DFT results

Within r2SCAN, Rb3TlOs2O8 (P-3m1) is found to have a net spin moment of 0.0 μB/atom.

Within PBEsol, HfMnRu2 (P4/mmm) is found to have a minimum optical phonon frequency ω_min at the Γ point (imaginary modes negative) of 120.1 cm⁻¹.

Within r2SCAN, tetragonal SrPd2Si2 (strontium palladium silicide) (I4/mmm, No. 139) is found to have a shear elastic modulus of 47 GPa and an E-modulus of 123 GPa.

Ca3Ni2Zn2Sb4 (P-3m1) was studied in r2SCAN, where its magnetisation μ0M equals 0.034 T and its spin polarization at the Fermi level equals -50 %.